Compound  Space group  Method  Electron eff. mass (ab plane) [m_0]  Electron effective mass along the c axis [m_0]
RbNaIn2Br8  I-4m2, no. 119  r2SCAN+rVV10  0.52  0.32